Compound; Symmetry; Theory; Result
orthorhombic Mo2VLiN4; Pnnm; r2SCAN; "unit cell volume (Z = 2) 149.1 Å³; volume per atom 9.320 Å³"
LiNd6O4(BO3)3F2; C2/c; r2SCAN; "cell volume V (Z = 4) 1316 Å³; volume per atom 13.16 Å³"
rhombohedral LaAl4Cm3O12; R32; r2SCAN; "conventional cell volume (hexagonal axes) 639.6 Å³; number of atoms in the cell 60; volume per atom 10.66 Å³"
rhombohedral RuCaO3; R-3c; r2SCAN; "unit-cell volume (hexagonal axes) 342.6 Å³; number of formula units Z 6"
MnPdAu; I4mm; PBE; unit cell volume (Z = 2) 96.18 Å³
Cu2ZnSnS3Se; P1; AM05; cell volume (8 atoms) 163.8 Å³
hexagonal AlAgZr; P-62m; HSE06; unit cell volume (9 atoms) 168.5 Å³
tetragonal OsTi2Sr2KO9; P4mm; r2SCAN+U; cell volume (15 atoms) 180.0 Å³
SnSiGe2; R3m; MACE-MPA-0 (machine-learned potential); "unit cell volume (hexagonal axes, 12 atoms) 303.1 Å³; volume per atom 25.26 Å³"
tetragonal NbZr2HfN4; I-4m2; SevenNet-l3i5 (machine-learned potential); "volume of the unit cell (Z = 2) 188.7 Å³; volume per atom 11.79 Å³"
trigonal Hf4SSe7; P3m1; r2SCAN+D3(BJ); "volume of the conventional unit cell 298.2 Å³; number of formula units Z 1"
NaHg2GaO4; I-42m; LDA; "volume of the unit cell 236.7 Å³; number of formula units Z 2"
monoclinic GaFrS2; C2/c; PET-MAD-S 1.6+D3(BJ) (machine-learned potential); volume of the conventional unit cell (Z = 4) 515.5 Å³
RhNi5Cu2Al8; Cmmm; PBE; "unit cell volume (32 atoms) 402.3 Å³; volume per atom 12.57 Å³"
monoclinic ZnMg5SSe2Te3; Pm; r2SCAN; unit-cell volume (12 atoms) 339.9 Å³
orthorhombic W5Ta; Cmmm; r2SCAN; "conventional cell volume 194.2 Å³; number of formula units Z 2; volume per atom 16.18 Å³"